DFT results

PrMg$_2$Cu$_9$ in P6$_3$/mmc / DFT-r2SCAN / shear modulus: 45 GPa / Young's modulus: 118 GPa
Bi$_6$NbO$_{12}$ in R-3 / DFT-r2SCAN / shear modulus: 30 GPa / Young's modulus: 80 GPa